Computed values

tetragonal AcCoGeH [No. 129]
functional: r²SCAN
electric field gradient (EFG) V_zz at germanium nuclei: 4.14 ×10²¹ V/m²
Ge-site field-gradient asymmetry parameter: 0.28
absolute value of the nuclear quadrupole coupling constant of germanium: 19.6 MHz
highest pure quadrupole resonance frequency of germanium: 3.25 MHz
electric field gradient (EFG) V_zz at hydrogen nuclei: -0.03 ×10²¹ V/m²

scheelite-type NaLaW2O8 [No. 82]
functional: HSE
calculated band gap: 5.7 eV
experimental value: NaLaW2O8 (I41/a): optical gap = 4.07 eV (powder, UV absorption spectroscopy)

monoclinic FeRh3Bi8 [No. 8]
functional: r²SCAN+rVV10
K_0: 86 GPa

orthorhombic HgCd2Te2Se [No. 36], Li_{Cd} center
functional: HSE
charge-state transition level (0/-) referenced to the VBM: 0.03 eV
charge-state transition level (0/-) under the CBM: 0.98 eV

orthorhombic BaSrSiO4 [No. 19]
functional: r²SCAN
shear elastic modulus: 49.5 GPa
tensile modulus: 125 GPa
Poisson coefficient: 0.26
density: 5.08 g/cc
bulk modulus −V(∂P/∂V): 86.8 GPa
elastic anisotropy (universal index): 0.13

delafossite CuGaO2 [No. 166], neutral V_{Cu} center, Cu-rich
functional: r²SCAN
defect formation enthalpy ΔH_f: 1.0 eV

ABW-type LiZnPO4·H2O
functional: r²SCAN+rVV10
formation energy per atom: -2.0 eV per atom

tetragonal Ti6CoZn [No. 139]
functional: r²SCAN
free-carrier plasma frequency: 2.19 eV
v_F,rms: 1.93 ×10⁵ m/s
ρ·λ: 21.9 ×10⁻¹⁶ Ω m²
smallest principal plasma frequency: 1.70 eV
maximum Drude plasma frequency: 2.39 eV
ρλ along the most favorable axis: 18.9 ×10⁻¹⁶ Ω m²

Sc5GaS4 [I4/m]
functional: r²SCAN
absolute value of the nuclear quadrupole coupling constant of sulfur: 1.07 MHz
highest pure quadrupole resonance frequency of sulfur: 0.577 MHz

monoclinic YTaO4 [No. 12]
functional: GGA-PBEsol
lowest zone-center optical phonon frequency (negative if imaginary): 47.32 cm-1
average high-frequency dielectric constant: 4.070
isotropic average of the lattice thermal conductivity tensor at 300 K: 6.453 W m⁻¹ K⁻¹
average κ_L at 300 K (isotopically pure): 6.456 W m⁻¹ K⁻¹
zero-frequency electronic refractive index (directional average): 2.018

hexagonal Au3Sn2In [No. 187]
functional: AM05
remark: doubtful: it relaxed to a cell whose proportions differ from the given one's by over 8%
density of states N(E) averaged over approximately E_F ± 0.2 eV: 0.339 states/eV per atom

cubic Ca4Al6O12Te [No. 217], negative charge carriers (e⁻)
functional: HSE06+SOC
Seebeck coefficient α for a doping density of 1e+18/cm³ at 300 K: -374 uV/K
Seebeck coefficient α for a doping density of 1e+19/cm³ at 300 K: -186 uV/K
Seebeck coefficient α for a doping density of 1e+20/cm³ at 300 K: -55 uV/K

2H-SnS2, temperature: 600, bands: hse06, carriers: holes, doping: 19
functional: AMSET without the carriers' screening of phonons (r²SCAN's bands fitted to HSE06's, with spin-orbit coupling)
S (AMSET, p = 10¹⁹ cm⁻³, T = 600 K): 614 uV/K
(S²σ)_max for hole doping (AMSET, T = 600 K): 21.5 μW/(cm K²)
peak thermoelectric power factor (PF) for holes along the most favorable axis calculated with AMSET at 600 K: 24.3 μW/(cm K²)
AMSET peak σS² along the most favorable axis divided by σS² along the least favorable axis at equal p-type doping and 600 K: 1.4
peak p-type ZT at 600 K with an assumed lattice thermal conductivity: 0.88

tetragonal SrZnAsF [No. 129], Zn_{Sr} center
functional: r²SCAN with HSE06 band edges
charge-state transition level (0/-) referenced to the VBM: 0.90 eV
charge-state transition level (0/-) under the CBM: 0.61 eV
charge-state transition level (-/2-) referenced to the VBM: 1.12 eV
charge-state transition level (-/2-) under the CBM: 0.39 eV

monoclinic Ba2SiSe4 [No. 11], at 300 K
functional: r²SCAN+rVV10
lattice thermal conductivity: 0.85 W m⁻¹ K⁻¹
isotopically pure lattice thermal conductivity: 0.87 W m⁻¹ K⁻¹
lattice thermal conductivity at a crystallite size of 100 nm: 0.70 W m⁻¹ K⁻¹
lattice contribution to the thermal diffusivity: 0.65 mm²/s
volumetric specific heat at constant volume: 1.30 MJ/(m³ K)
anharmonic linewidth/frequency (heat-capacity-weighted, %): 2.8

monoclinic Ag2IrO4 [No. 12]
functional: r²SCAN
remark: metallic, and in good metals electrons carry most of the heat
K/μ: 2.99
longitudinal sound velocity v_L: 4.37 km/s
transverse acoustic velocity: 2.10 km/s
average elastic wave velocity v_m: 2.36 km/s
Debye temperature θ_D: 301 K
minimum lattice thermal conductivity: 0.88 W m⁻¹ K⁻¹